DFT results

antiperovskite rubidium auride oxide | DFT-r2SCAN | conventional cell volume (5 atoms): 167.2 Å³ | volume per atom: 33.43 Å³